Simulation summary

Cu4NiSi2S7 (P1), Ag substituting for Cu (site 2 of 2), 1 in 8 by r²SCAN -> density of states within about 0.4 eV of the Fermi level 0.255 states/eV per atom, spin polarisation near the Fermi level -28.09 %, net spin moment of the cell 3.991 μB, largest spin moment on one atom 1.286 μB
TiCo2Ge (P4_2/mmc) by GGA-PBEsol -> density of states within about 0.4 eV of the Fermi level 0.922 states/eV per atom, spin polarisation near the Fermi level -0.86 %, highest zone-centre vibration of the computed cell 322.8 cm⁻¹, largest spin moment on one atom 0.744 μB, energy relative to the Fm-3m order 182.0 meV/atom
La5Pb3C (P6_3/mcm), phosphorus incorporated on the carbon sublattice (P_C), on 1 of 4 sublattice sites by BEEF-vdW -> density of states within about 0.4 eV of the Fermi level 0.853 states/eV per atom
LaNiRhSn2 (P4/nmm), neutral vacancy on the nickel sublattice (V_Ni), supercell of 30 atoms by HSE -> density of states within about 0.4 eV of the Fermi level 0.410 states/eV per atom
Cr3Co6In2Ga (Immm) by GGA-PBEsol -> density of states within about 0.4 eV of the Fermi level 1.073 states/eV per atom, spin polarisation near the Fermi level 69.81 %, highest zone-centre vibration of the computed cell 273.3 cm⁻¹, largest spin moment on one atom 1.817 μB, energy of mixing from CrCo2In and CrCo2Ga in the Fm-3m structure 1.921 meV/atom
In3AlB8 (P6/mmm) by GGA-PBEsol -> density of states within about 0.4 eV of the Fermi level 0.288 states/eV per atom
Rh4CuZnGa2 (P4/mmm) by HSEsol -> density of states within about 0.4 eV of the Fermi level 0.356 states/eV per atom
RuMoS4Cl (P4/nmm) by vdW-DF2 -> density of states within about 0.4 eV of the Fermi level 0.787 states/eV per atom